A15 SnTa₃
functional: DFT (PBEsol)
bulk modulus B0: 193 GPa